crystal & space group & functional & V/N [Å3/atom] \\
\hline
Rh2RuNi & Pmmm & r2SCAN & 13 \\
MgBAsO5 & P3121 & PBEsol & 10 \\